{"formula": "MnF3", "sg": "Pm-3m, no. 221", "case": "opposite spins on successive (001) layers", "xc": "r²SCAN", "magnetic moment [μB per atom]": 0.0}
{"formula": "MnAlO3(OH)", "sg": "Pm, no. 6", "xc": "r²SCAN+rVV10", "magnetic moment [μB per atom]": 0.0}
{"formula": "NaMnP", "sg": "P4/nmm, no. 129", "xc": "r²SCAN", "magnetic moment [μB per atom]": 0.0}
{"formula": "AlMnNi2C", "sg": "P4/mmm, no. 123", "xc": "PBEsol+SOC", "magnetic moment [μB per atom]": 0.0}
{"formula": "CoAl", "sg": "P6/mmm", "xc": "r²SCAN+SOC", "magnetic moment [μB per atom]": 0.7}
{"formula": "VRuRh6", "sg": "P4/mmm", "xc": "r²SCAN", "magnetic moment [μB per atom]": 0.3}
{"formula": "Zr3Ni4Bi4", "sg": "P-43m, no. 215", "xc": "r²SCAN", "magnetic moment [μB per atom]": 0.0}
{"formula": "Pt3Ni", "sg": "P4/mmm, no. 123", "case": "uniaxial [001] strain of +1.6%", "xc": "WC", "magnetic moment [μB per atom]": 0.4}
{"formula": "beta-Ga2Se3", "sg": "Cc, no. 9", "xc": "HSE06", "magnetic moment [μB per atom]": 0.0}
{"formula": "MnZrV2O6", "sg": "P1, no. 1", "xc": "r²SCAN+U", "magnetic moment [μB per atom]": 0.1}
{"formula": "MgTaO3", "sg": "P-3c1, no. 165", "xc": "r²SCAN", "magnetic moment [μB per atom]": 0.0}
{"formula": "Fe8Al", "sg": "I4/mmm, no. 139", "xc": "LDA", "magnetic moment [μB per atom]": 1.8}
{"formula": "Tb2SnTe", "sg": "I41/amd, no. 141", "xc": "r²SCAN", "remark": "4f moments left out", "magnetic moment [μB per atom]": 0.0}
{"formula": "C8H8Cl2CuN4O8", "sg": "C2/c, no. 15", "xc": "r²SCAN+rVV10", "magnetic moment [μB per atom]": 0.0}
{"formula": "Ce2PCl2", "sg": "P-3m1, no. 164", "xc": "r²SCAN+rVV10", "magnetic moment [μB per atom]": 0.4}
{"formula": "TiCrAs2", "sg": "P-3m1, no. 164", "xc": "r²SCAN", "magnetic moment [μB per atom]": 0.0}